First-principles data

[PBEsol+DMFT] TiVSi (P4/nmm, #129): electronic heat capacity coefficient γ = 5.178 mJ/(mol K²)
[r2SCAN meta-GGA] Sc₆PdPt₅ (Cmmm, #65): energy above hull = 8 meV/atom, cohesive energy = 5.97 eV/atom, states at Fermi level = 0.55 per eV per atom, unenhanced Sommerfeld coefficient = 15.5 mJ/(mol K²), density = 10.55 g/cm³, formation energy with spin-orbit coupling = -1.228 eV/atom